{"formula": "rhombohedral Cu₃Sn₃S₈", "sg": "R-3m, No. 166", "xc": "r²SCAN+rVV10", "volume of the unit cell (hexagonal axes, Z = 3) [Å³]": 819.4}
{"formula": "monoclinic MgCd₂ZnSe₄", "sg": "Pm, No. 6", "xc": "optB88-vdW", "conventional cell volume [Å³]": 217.6, "number of formula units Z": 1}
{"formula": "tetragonal V₅Mo₄Ru", "sg": "P4/mmm, No. 123", "xc": "r2SCAN", "volume of the conventional unit cell (Z = 1) [Å³]": 141.0}
{"formula": "tetragonal Pd₃Cd₂", "sg": "I4/mmm, No. 139", "xc": "PBEsol", "cell volume V [Å³]": 160.7, "number of formula units Z": 2}
{"formula": "rhombohedral CaNiCu₂", "sg": "R3m, No. 160", "xc": "r2SCAN", "volume of the unit cell (hexagonal axes, Z = 3) [Å³]": 209.1}
{"formula": "diamond cubic Si", "sg": "Fd-3m", "xc": "LAK", "volume of the conventional unit cell [Å³]": 163.3, "number of atoms in the cell": 8}
{"formula": "orthorhombic FeRu₃CoNi₂", "sg": "Amm2, No. 38", "xc": "PET-OMat-S (machine-learned potential)", "unit cell volume [Å³]": 339.7, "number of formula units Z": 4}
{"formula": "Li2MgBr4", "sg": "I4/mmm", "xc": "r²SCAN+rVV10", "volume of the unit cell (Z = 2) [Å³]": 319.9, "volume per atom [Å³]": 22.85}
{"formula": "Li3TaO4", "sg": "I-42m", "xc": "r2SCAN", "conventional cell volume (16 atoms) [Å³]": 182.2}
{"formula": "rhombohedral RhPt₄", "sg": "R-3m, No. 166", "xc": "r2SCAN", "unit cell volume (hexagonal axes, 15 atoms) [Å³]": 224.9}
{"formula": "MgCdPb2Sb4", "sg": "I-4", "xc": "SevenNet-l3i5 (machine-learned potential)", "unit cell volume [Å³]": 616.8, "number of formula units Z": 2}
{"formula": "C54 TiSi2", "sg": "Fddd", "xc": "MACE-MPA-0 (machine-learned potential)", "unit cell volume (Z = 8) [Å³]": 335.9}